Computed values

With DFT (r2SCAN), we obtain for monoclinic Fe₃TlK₂O₆ [C2] a total spin moment of 0.00 μB per formula unit.